According to r²SCAN+rVV10, Na2 Nb4 O19 Se4 in P$\bar{1}$, no. 2 has a conventional cell volume (29 atoms) of 410.4 Å³. At the PBE+D3(BJ) level, As2 O9 Si3 in P6$_{3}$/m, no. 176 shows a conventional cell volume (28 atoms) of 377.8 Å³. At the MACE-MPA-0 (machine-learned potential) level, Nb1 O8 V3 in C222, no. 21 shows a conventional cell volume of 294.2 Å³ and a number of atoms in the cell of 24. According to Stillinger-Weber (force field), Cd3ZnSe4 in P-43m has a conventional cell volume of 211.2 Å³ and a number of formula units Z of 1. According to DFT (PBEsol), Co1 Yb3 in Pnma, no. 62 has a conventional cell volume (Z = 4) of 382.1 Å³. According to DFT (PBE), In1 Pd1 Y1 in F$\bar{4}$3m, no. 216 has a conventional cell volume of 298.9 Å³, a number of atoms in the cell of 12 and a volume per atom of 24.91 Å³. According to GFN1-xTB (tight binding), As4 Ga4 In1 P1 in R3m, no. 160 has a conventional cell volume (hexagonal axes) of 718.4 Å³ and a number of atoms in the cell of 30. According to r2SCAN meta-GGA, wurtzite magnesium oxide in P6$_{3}$mc, no. 186 has a conventional cell volume (Z = 2) of 46.91 Å³ and a volume per atom of 11.73 Å³. At the r2SCAN meta-GGA level, N1 O1 Zr6 in P$\bar{3}$1c, no. 163 shows a conventional cell volume of 290.4 Å³ and a number of formula units Z of 2. At the PET-OMat-S (machine-learned potential) level, ZrFeCoIn in F-43m shows a conventional cell volume (16 atoms) of 245.7 Å³. According to r2SCAN meta-GGA, As2 Ba1 Be2 in I4/mmm, no. 139 has a conventional cell volume of 198.1 Å³ and a number of formula units Z of 2. According to r2SCAN meta-GGA, Ba1 O8 Se1 V2 in Pnma, no. 62 has a conventional cell volume (Z = 4) of 680.6 Å³. According to DFT (PBEsol), Au1 Cu2 In8 Ni1 in I4/mmm, no. 139 has a conventional cell volume of 498.2 Å³, a number of formula units Z of 2 and a volume per atom of 20.76 Å³. At the DFT-LDA level, Rb2CdF2Cl2 in P4/mmm shows a conventional cell volume (7 atoms) of 175.8 Å³ and a volume per atom of 25.11 Å³. At the TM level, chromium dioxide in Pa$\bar{3}$, no. 205 shows a conventional cell volume of 105.3 Å³ and a number of formula units Z of 4. At the r2SCAN meta-GGA level, Co1 Pt3 Sc4 in Pmmm, no. 47 shows a conventional cell volume of 138.1 Å³, a number of atoms in the cell of 8 and a volume per atom of 17.26 Å³. According to SevenNet-0 (machine-learned potential), RuCo3Ni3 in R3m has a conventional cell volume (hexagonal axes, 21 atoms) of 239.6 Å³. According to BEEF-vdW, Ca1 O5 Ti2 in Pmmn, no. 59 has a conventional cell volume of 217.6 Å³ and a number of formula units Z of 2. At the r²SCAN+D3(BJ) level, Nb1 S6 Sn1 V1 in Cm, no. 8 shows a conventional cell volume (18 atoms) of 367.8 Å³. At the r²SCAN+D3(BJ)-ATM level, P3 S1 Sc4 in Cmmm, no. 65 shows a conventional cell volume (16 atoms) of 292.5 Å³. At the HSE06 hybrid DFT level, Al4Ge3O12 in C2/m shows a conventional cell volume of 366.3 Å³ and a number of formula units Z of 2. According to MACE-MPA-0 (machine-learned potential), As1 In2 Sb1 in P1, no. 1 has a conventional cell volume of 263.1 Å³ and a number of formula units Z of 2. According to r²SCANh, Ba7 Cr1 Nb16 O48 in Pm, no. 6 has a conventional cell volume of 995.8 Å³ and a number of atoms in the cell of 72. At the DFT (PBE) level, fluoroperovskite cesium calcium fluoride shows a conventional cell volume of 96.15 Å³ and a number of formula units Z of 1.